{"formula": "rhombohedral RbNa₂ScBr₆", "sg": "R3", "xc": "r2SCAN+rVV10", "energy above the convex hull [meV/atom]": 47, "atomisation energy per atom [eV per atom]": 3.49, "crystal density [g/cc]": 3.45}
{"formula": "orthorhombic Zn₅Al", "sg": "Amm2", "xc": "DFT (r2SCAN)", "⟨V_Bader⟩(Zn) [Å3]": 15.3, "⟨V_Bader⟩(Al) [Å3]": 13.1}
{"formula": "Li2HgAl2S5", "sg": "Cm", "xc": "DFT (r2SCAN)", "compression modulus [GPa]": 48}
{"formula": "double perovskite NaLaMgWO₆", "sg": "C2/m", "xc": "DFT (r2SCAN)", "O 2p electron count per atom (filled states)": 5.0, "occupied O 2p band center relative to the valence band maximum [eV]": -2.11}
{"formula": "monoclinic Sc₅S₂", "sg": "C2/c", "xc": "DFT (r2SCAN)", "mean atoms-in-molecules (AIM) charge on S [e]": -1.89}
{"formula": "monoclinic Rb₂UO₂S₂", "sg": "C2/m", "xc": "r2SCAN+rVV10", "O 2p electron count per atom (filled states)": 4.4, "occupied O 2p band center relative to the valence band maximum [eV]": -3.40, "S 3p electron count per atom (filled states)": 4.7, "occupied S 3p band center relative to the valence band maximum [eV]": -0.86}
{"formula": "W5MoN6", "sg": "P-6m2", "xc": "hybrid DFT (HSE06)", "V/N [Å^3/atom]": 10}
{"formula": "tetragonal SrScSn", "sg": "P4/nmm", "xc": "DFT (r2SCAN)", "remark": "metallic, and in good metals electrons carry most of the heat", "B/G": 1.46, "longitudinal sound velocity vL [km/s]": 4.25, "speed of sound (transverse waves) [km/s]": 2.54, "average sound speed v_avg [km/s]": 2.81, "TD [K]": 265, "κ_min [W/m-K]": 0.52}
{"formula": "rhombohedral Ti₃GaC", "sg": "R3̄m", "case": "Al replacing Ga (Al_Ga), 1 in 7", "xc": "DFT (PBEsol)", "N(E) within ~0.4 eV of EF [states/eV per atom]": 0.657}
{"formula": "amorphous Ge₁₃As₃₈Se₄₉ (at.%)", "xc": "r2SCAN with HSE06's shift", "remark": "a learned potential made the glass", "n at 1550 nm": 2.881}
{"formula": "monoclinic ordered AgScS₁.₅Se₀.₅", "sg": "C2", "case": "+2% biaxial strain in the (001) plane", "xc": "DFT (r2SCAN)", "lowest optical-branch frequency at the BZ center (negative for an imaginary mode) [1/cm]": 29.19, "average electronic part of the relative permittivity": 6.044, "orientationally averaged refractive index in the long-wavelength limit": 2.458}
{"formula": "orthorhombic GeB₂Se₅", "sg": "Pmmn", "xc": "r2SCAN+rVV10", "magnetic moment [Bohr magnetons per atom]": 0.0}
{"formula": "orthorhombic ScTaCo₂Sb₂", "sg": "Pmn2₁", "xc": "hybrid DFT (HSE06)", "electronic dielectric constant": 15.7, "RI": 3.96, "birefringence": 0.010, "reflectivity below the band gap": 0.356, "high-frequency polarizability α∞ [Å³ per formula unit]": 21.1}
{"formula": "hexagonal Hf₃Ru₃GeSi₂", "sg": "P6̄2m", "xc": "DFT (r2SCAN)", "real part of the dielectric function at 633 nm": 12, "imaginary relative permittivity (2nk) at 633 nm": 21}
{"formula": "amorphous Si₀.₈₃La₀.₁₇O₁.₃₉N₀.₃₅", "xc": "hybrid DFT (HSE06)", "remark": "a learned potential made the glass", "computed band gap (tail states included) [eV]": 4.580}
{"formula": "orthorhombic SnVF₅", "sg": "Immm", "case": "spins ferromagnetic", "xc": "DFT (PBEsol)", "vL (polycrystal) [km/s]": 5.236, "transverse elastic wave velocity in the polycrystal [km/s]": 2.433, "elastic Debye temperature θD [K]": 323.5}
{"formula": "monoclinic LiAlTeSe", "sg": "Cc", "xc": "hybrid DFT (HSE06)", "computed energy gap [eV]": 3.3}
{"formula": "orthorhombic CuTaO₃", "sg": "Pnma", "case": "electron transport", "xc": "r2SCAN + SOC", "remark": "The undoped crystal's own electrons and holes change the coefficient by 10 μV/K or more up to 10¹⁹ per cm³ at 900 K, and the second set's often at heavier doping and lower temperature too. Those values hang on the gap, and on giving electrons and holes the same relaxation time. r2SCAN usually makes a gap too narrow. HSE06 gives these bands a gap of 2.03 eV", "maximum power factor divided by relaxation time at 300 K [×10¹⁰ W/(m K² s)]": 29, "maximum power factor divided by relaxation time at 600 K [×10¹⁰ W/(m K² s)]": 67, "maximum power factor divided by relaxation time at 900 K [×10¹⁰ W/(m K² s)]": 100}
{"formula": "In(SeH)Se", "sg": "Cc", "xc": "r2SCAN+rVV10", "energy per unit area required to peel a layer from the bulk [meV/Å²]": 14.0, "exfoliation energy [meV/atom]": 49, "ΔV_vac across the monolayer [eV]": 0.36, "layer thickness z_max − z_min from atomic coordinates [Å]": 3.77, "single-layer strain on separation from the parent crystal [%]": 0.0}
{"formula": "triclinic Sr₃LaMn₂W₂O₁₂", "sg": "P1", "case": "O vacancy hopping, ion charge: -2, path: the easiest", "xc": "r2SCAN+U on a learned potential's paths", "barrier height for migration [eV]": 1.12}
{"formula": "rhombohedral La₂AgC", "sg": "R3̄m", "case": "on the lattice of Y2AgC", "xc": "DFT (PBEsol)", "N(E) within ~0.2 eV of EF [states/eV per atom]": 0.651, "mean magnitude of the group velocity on the Fermi surface [10⁵ m/s]": 3.416, "polarization-averaged intraband plasma energy [eV]": 3.589, "intraband plasma energy for polarisation parallel to the basal plane [eV]": 4.109, "intraband plasma energy for polarisation parallel to the c axis [eV]": 2.209, "bulk resistivity × MFP, directional mean [10⁻¹⁶ Ω m²]": 16.15}
{"formula": "orthorhombic K₂Pd₃Se₄", "sg": "Fddd", "xc": "hybrid DFT (HSE06)", "computed minimum vertical gap between the valence and conduction bands [eV]": 1.62, "bandgap calculated with spin–orbit coupling (SOC) [eV]": 1.45}
{"formula": "monoclinic ordered Al₀.₅In₀.₅SiS₃", "sg": "Cm", "case": "+1.2% uniaxial strain along [100]", "xc": "r2SCAN+D3(BJ)", "computed direct band gap [eV]": 1.948}
{"formula": "AgCOBr", "sg": "Pmn21", "xc": "rVV10", "lowest optical-branch frequency at the BZ center (negative for an imaginary mode) [1/cm]": 32.64}